{"formula": "film of Hf3Te2(001) on TiB(001)", "xc": "r2SCAN+rVV10", "work of separation [J/m²]": 1.25, "shortest distance across [Å]": 2.59, "contact potential [eV]": 0.369}
{"formula": "Fm-3m Pt(111) on P4/mbm Hf3Ge2(110)", "xc": "r2SCAN+rVV10", "work of separation [J/m²]": 5.19, "shortest distance across [Å]": 2.37, "contact potential [eV]": 1.40}